Simulation summary

formula	space group	functional	result
potassium mercury bismuth arsenide (KHg$_4$BiAs$_2$)	P4mm	r²SCAN	conventional cell volume (Z = 1) 224.1 Å³
barium bismuth hydride (Ba$_2$BiH)	P4/nmm	vdW-DF3-opt2	conventional cell volume 258.0 Å³; number of atoms in the cell 8
Ta	Pm-3n	optB88-vdW	conventional cell volume (8 atoms) 148.6 Å³
strontium lanthanum oxide (Sr$_2$LaO$_3$)	P$\bar{6}$m2	r²SCAN	cell volume V 104.1 Å³; number of formula units Z 1
Zr-Ir-Ga compound Zr$_2$IrGa$_3$	R$\bar{3}$m	PBEsol	cell volume (hexagonal axes) 295.8 Å³; number of atoms in the cell 18; volume per atom 16.43 Å³
Y2NiZn5	Cmcm	r²SCAN	conventional cell volume 572.8 Å³; number of formula units Z 4
europium iridium germanide (EuIrGe$_3$)	I4mm	r²SCAN+D3	volume of the unit cell (10 atoms) 193.8 Å³
In2AlP2As	P-3m1	LDA	unit cell volume 115.2 Å³; number of atoms in the cell 6
BP	P$\bar{6}$m2	WC	cell volume V 20.77 Å³; number of atoms in the cell 2
Zn$_3$S$_2$Se	P3m1	Stillinger-Weber (force field)	unit cell volume (6 atoms) 125.2 Å³; volume per atom 20.87 Å³
iron indium vanadium oxide (FeIn$_{12}$V$_3$O$_{28}$)	Imm2	r²SCAN	cell volume V 1045 Å³; number of atoms in the cell 88
magnesium indium selenide (Mg$_3$In$_2$Se$_6$)	C2/m	r²SCAN	unit cell volume (Z = 2) 515.0 Å³
Rb3U2NpSe6	C2/m	r²SCAN+rVV10	volume of the conventional unit cell (Z = 2) 770.2 Å³
AgGaP$_2$Se$_5$S	P1	HSE06+D3(BJ)	unit cell volume (Z = 1) 219.5 Å³
calcium iridium ruthenium germanide (CaIrRuGe$_2$)	I$\bar{4}$m2	HSE06	cell volume (Z = 2) 179.1 Å³
tetragonal Heusler Rh$_2$FeSn	-	r²SCAN+D4	unit cell volume (8 atoms) 118.3 Å³
Zn2SnSiAs4	I-42m	HSE06	unit cell volume 374.9 Å³; number of formula units Z 2
calcium zinc oxide (Ca$_3$ZnO)	Cmcm	r²SCAN	unit cell volume (20 atoms) 454.6 Å³
Cs2TlPo6	I4/mmm	r²SCAN+rVV10	unit cell volume 801.0 Å³; number of atoms in the cell 18; volume per atom 44.50 Å³
CdMg4O5	I-4	MACE-MPA-0 (machine-learned potential)	unit-cell volume (20 atoms) 260.3 Å³
tin carbide (Sn$_3$C)	R$\bar{3}$m	HSE06	volume of the conventional unit cell (hexagonal axes, Z = 6) 542.1 Å³; volume per atom 22.59 Å³
Ta-Ir-Cu compound TaIr$_2$Cu	I4/mmm	r²SCAN	unit-cell volume (Z = 2) 115.6 Å³; volume per atom 14.45 Å³
La-Au-Ni compound La$_2$AuNi$_2$	Immm	PET-OMat-S (machine-learned potential)	cell volume (Z = 2) 212.9 Å³
Zr-Ni-Al compound ZrNi$_2$Al$_5$	I4/mmm	r²SCAN	cell volume V (Z = 2) 231.4 Å³
cadmium mercury zinc sulfide (CdHgZnS$_3$)	P3m1	Stillinger-Weber (force field)	conventional cell volume (6 atoms) 138.6 Å³
Hg$_3$STe$_2$	Cm	AM05	volume of the unit cell (Z = 2) 382.1 Å³
lanthanum palladium germanide (LaPdGe$_3$)	I4mm	r²SCAN	cell volume V 203.0 Å³; number of formula units Z 2
RhBO$_3$	Cmcm	r²SCAN	unit-cell volume (Z = 4) 189.2 Å³; volume per atom 9.460 Å³
Sr-Zn-Al compound Sr$_2$Zn$_3$Al$_5$	P$\bar{4}$m2	PBEsol	unit cell volume 205.7 Å³; number of formula units Z 1
C$_{14}$H$_{24}$Pb$_2$	C2/m	HSE06+D3	unit cell volume (Z = 2) 889.6 Å³
AlBN$_2$	P$\bar{4}$m2	PBEsol	unit cell volume (4 atoms) 32.27 Å³
C$_6$H$_6$N$_2$O$_4$Se	Cc	r²SCAN+D3(BJ)	cell volume (76 atoms) 794.6 Å³; volume per atom 10.45 Å³